## P63/mmc BN(0001) on F-43m YPtSb(110)
r²SCAN+rVV10 results
work of separation W_sep: 0.40 J m-2
minimum distance across the interface d_min: 3.19 Å
interface dipole Δ: -0.77 eV

## AlGaN2(100) [wurtzite (11-20)] covered by HoMg(110), fit 2
r²SCAN+rVV10 results
remark: this method failed a lab check: work of separation
work of separation W_sep: 2.52 J m-2

## Ir(001)/rutile-type GeO2(100)
r²SCAN+rVV10 results
remark: this method failed a lab check: a work of adhesion's change between two substrates
work of separation W_sep: 1.27 J m-2
effective work of adhesion min(W_sep, 2γ_metal): 1.27 J m-2
equilibrium wetting angle θ_eq: 130 °

## AlSb(100) covered by LaOF(001)
r²SCAN+rVV10 results
work of separation W_sep: 0.989 J m-2
minimum distance across the interface d_min: 1.78 Å
interface dipole Δ: -1.72 eV

## CuInSe2(101) covered by RbIO3(11-20)
r²SCAN+rVV10 results
work of separation W_sep: 0.547 J m-2
minimum distance across the interface d_min: 2.23 Å
interface dipole Δ: -1.47 eV

## FeSi2(110) covered by Ba2TiO4(001)
r²SCAN+rVV10 results
work of separation W_sep: 1.34 J m-2
minimum distance across the interface d_min: 1.76 Å
interface dipole Δ: -3.13 eV

## P-4m2 Ga2AsP(100) [zincblende (110)] on F-43m BAs(110)
r²SCAN+rVV10 results
work of separation W_sep: 1.33 J m-2
minimum distance across the interface d_min: 1.98 Å
interface dipole Δ: -0.47 eV

## RbI(100) covered by BaZnO2(01-12)
r²SCAN+rVV10 results
work of separation W_sep: 0.45 J m-2
minimum distance across the interface d_min: 2.67 Å
interface dipole Δ: -0.10 eV

## F-43m InAs(110) on P63mc BeO(10-10), fit 2
r²SCAN+rVV10 results
work of separation W_sep: 0.658 J m-2
minimum distance across the interface d_min: 2.32 Å
interface dipole Δ: 0.251 eV

## P63/mmc Cr2AlC(0001) on Fd-3m TiW(111) [bcc (111)]
r²SCAN+rVV10 results
work of separation W_sep: 4.64 J m-2
minimum distance across the interface d_min: 2.47 Å
contact potential difference Φ(Cr2AlC) − Φ(TiW): 1.15 eV

## CrSBr(001) covered by hexagonal CuI(11-20)
r²SCAN+rVV10 results
work of separation W_sep: 0.16 J m-2
minimum distance across the interface d_min: 3.71 Å
interface dipole Δ: -0.55 eV

## P63/mmc ScTe(10-13) on Cmc21 MoP2(010)
r²SCAN+rVV10 results
work of separation W_sep: 1.88 J m-2
minimum distance across the interface d_min: 2.45 Å
contact potential difference Φ(ScTe) − Φ(MoP2): -1.60 eV

## Ca3WO6(010) covered by SnO2(100), fit 2
r²SCAN+rVV10 results
work of separation W_sep: 2.20 J m-2
minimum distance across the interface d_min: 2.01 Å
interface dipole Δ: 2.24 eV

## monoclinic Al2O3(100) covered by CoAl2O4(100)
r²SCAN+rVV10 results
work of separation W_sep: 1.36 J m-2
minimum distance across the interface d_min: 1.79 Å
interface dipole Δ: 0.0550 eV

## Pm-3m Ti3AlN(100) on Pm-3m ZrRh3(100)
r²SCAN+rVV10 results
work of separation W_sep: 6.38 J m-2
minimum distance across the interface d_min: 2.55 Å
contact potential difference Φ(Ti3AlN) − Φ(ZrRh3): -0.43 eV

## Bi2GeO5(100) covered by AlAs(110)
r²SCAN+rVV10 results
work of separation W_sep: 1.77 J m-2
minimum distance across the interface d_min: 1.77 Å
interface dipole Δ: 0.10 eV